{"formula": "Rb2WSe4", "sg": "Pnma", "xc": "DFT-HSE06", "calculated direct band gap [eV]": 2.00}
{"formula": "wurtz-kesterite Cu₂ZnSiS₄", "case": "point defect Hᵢ", "xc": "r2SCAN with HSE06 band edges", "(1+/1−) charge transition level above the VBM [eV]": 1.31, "(1+/1−) charge transition level below the CBM [eV]": 1.74}
{"formula": "Ge2 S5", "sg": "#2", "xc": "r2SCAN+SOC", "spin splitting ΔE_VB [meV]": 0.00, "valence-band spin-splitting strength α_v [eV Å]": 0.00, "conduction-band spin splitting [meV]": 0.00, "conduction-band spin-splitting coefficient α [eV Å]": 0.00}
{"formula": "I4 Li1 Ti1", "sg": "#10", "xc": "r2SCAN+U+rVV10", "m_h* along b [m_0]": 1.5, "valence-band hole effective mass at an angle of 23° to c [m_0]": 2.4, "hole mass m_h at 20 degrees from [101] [m_0]": 5.0}
{"formula": "La1 Mg1 Si1", "sg": "#62", "xc": "DFT-r2SCAN", "principal component of the electric field gradient at the lanthanum site [×10²¹ V/m²]": 6.81, "asymmetry parameter η of the La EFG tensor": 0.05, "La NQCC (absolute value) [MHz]": 33.9, "highest NQR transition frequency for La [MHz]": 7.27, "principal component of the electric field gradient at the magnesium site [×10²¹ V/m²]": 0.68, "asymmetry parameter η of the Mg EFG tensor": 0.72}
{"formula": "P2 Ru1 Sc6", "sg": "#189", "xc": "DFT-r2SCAN", "ρ [g cm⁻³]": 4.14}
{"formula": "C₁₇H₁₅N₃OS", "sg": "#2", "xc": "r2SCAN+rVV10", "C 2p electron count per atom (filled states)": 2.7, "occupied C 2p band centre relative to the VBM [eV]": -5.85, "H 1s electron count per atom (filled states)": 0.7, "occupied H 1s band centre relative to the VBM [eV]": -6.33, "O 2p electron count per atom (filled states)": 3.9, "occupied O 2p band centre relative to the VBM [eV]": -6.78}
{"formula": "anatase TiO₂", "sg": "#141", "case": "interstitial Ge diffusion, q = +4", "xc": "DFT-HSE06", "3D migration barrier [eV]": 1.40}
{"formula": "(010)-oriented La3 Sn7 surface", "sg": "#65", "case": "Sn termination above La", "xc": "DFT-r2SCAN", "average surface stress (f_xx + f_yy)/2 (positive in tension) [N/m]": -2.0}
{"formula": "ZnBeTe2", "sg": "I-42d", "case": "(110) surface, ending in Te over ZnBe, from the bulk band edges", "xc": "DFT-HSE06", "surface EA [eV]": 2.88}
{"formula": "Si4 V3 Zr2", "sg": "#14", "xc": "DFT-r2SCAN", "450 nm reflectance [%]": 45, "550 nm reflectance [%]": 47, "633 nm reflectance [%]": 51, "650 nm reflectance [%]": 51}
{"formula": "Ge5 Y3", "sg": "#43", "xc": "DFT-r2SCAN", "44 component of the elastic stiffness tensor in Voigt notation [GPa]": 47.6, "55 component of the elastic stiffness tensor in Voigt notation [GPa]": 48.4, "66 component of the elastic stiffness tensor in Voigt notation [GPa]": 33.3}